When Ga₄SeSTe₄ in Cm is calculated with DFT (r2SCAN), the unit cell volume is 594.5 Å³, the number of formula units Z is 2 and the volume per atom is 29.72 Å³.
We ran DFT (r2SCAN) on NbSiC₂ in P6₃mc and found that its unit cell volume is 98.44 Å³, its number of formula units Z is 2 and its volume per atom is 12.30 Å³.
When KAuF₄ in I4/mcm is calculated with DFT (r2SCAN), the unit cell volume is 408.7 Å³ and the number of atoms in the cell is 24.
We ran DFT-PBE on Tl₄SnS₄ in P4̄3m and found that its cell volume V is 279.8 Å³, its number of atoms in the cell is 9 and its volume per atom is 31.09 Å³.
We ran r2SCAN+rVV10 on K₅OCl in C2/c and found that its volume of the conventional unit cell is 1079 Å³ and its number of atoms in the cell is 28.
We ran DFT-PBE on Rb₂K₂SeS₄ in Cmm2 and found that its unit-cell volume (18 atoms) is 602.8 Å³.
When ZrTiO4 in R-3m is calculated with DFT-PBEsol, the unit cell volume (hexagonal axes) is 179.1 Å³ and the number of atoms in the cell is 18.
When HgWO4 in Cmcm is calculated with DFT-PBEsol, the volume of the unit cell is 323.6 Å³, the number of atoms in the cell is 24 and the volume per atom is 13.48 Å³.